First-principles data

| compound | symmetry | theory | result |
|---|---|---|---|
| PaTa6Cl18 | R-3 | r²SCAN+rVV10 | size of the spin moment per protactinium atom with spin-orbit interaction included 0.86 μB; total ms (with SOC) 0.93 μB per formula unit |
| Ti2ICl3 | Pmn2_1 | r²SCAN+U+rVV10 | size of the spin moment per titanium atom with spin-orbit interaction included 1.55 μB |
| Ta4VGe3 | I4/mcm | DFT (r2SCAN) | size of the spin moment per vanadium atom with spin-orbit interaction included 0.75 μB |
| KAgReCl6 | P-31c | r²SCAN+rVV10 | size of the spin moment per rhenium atom with spin-orbit interaction included 1.77 μB |